DFT results

## rock-salt EuS (space group Fm-3m)
vdW-DF-cx results
TO phonon at Γ: 221 cm⁻¹
observed: zone-centre TO phonon 186.5 cm⁻¹ (cubic, 2 K, IR measurement)

## c-Si
BLYP results
TO phonon at Γ: 490 cm⁻¹
LO phonon at Γ: 490 cm⁻¹
observed: zone-centre TO phonon 520 cm⁻¹ (diamond, degenerate with LO, Raman), zone-centre LO phonon 526 cm⁻¹